r2SCAN predicts that Ni2H in P-3m1 has a unit cell volume of 23.04 Å³ and a number of formula units Z of 1.
r2SCAN gives tetragonal InPb in No. 123 a unit cell volume (2 atoms) of 57.78 Å³.